Computed values

With r2SCAN meta-GGA, we obtain for CSi3 (No. 11) a cell volume of 123.8 Å³ and a number of atoms in the cell of 8.
With r²SCAN+rVV10, we obtain for CuAsO4 (No. 12) a cell volume (12 atoms) of 139.8 Å³ and a volume per atom of 11.65 Å³.
With DFT (PBEsol), we obtain for Ge9C (No. 160) a cell volume (hexagonal axes) of 619.7 Å³, a number of atoms in the cell of 30 and a volume per atom of 20.66 Å³.
Calculations on CH2SCl4 (P-1) with r²SCAN+D4 yield a cell volume (Z = 2) of 307.2 Å³.
With r²SCAN+rVV10, we obtain for KYPuCl6 (No. 163) a cell volume (Z = 2) of 563.2 Å³.
Calculations on CoI2O6 (No. 4) with DFT (PBEsol) yield a cell volume (18 atoms) of 252.5 Å³ and a volume per atom of 14.03 Å³.
Calculations on Ni3Sn2O2 (R-3m) with r2SCAN meta-GGA yield a cell volume (hexagonal axes, Z = 3) of 305.5 Å³.
Calculations on Ca5Sb3 (No. 193) with r²SCAN+rVV10 yield a cell volume of 488.0 Å³, a number of atoms in the cell of 16 and a volume per atom of 30.50 Å³.